LiBiF4 (space group Pmmn) / HSE06 / magnetic moment 0.00 μB per formula unit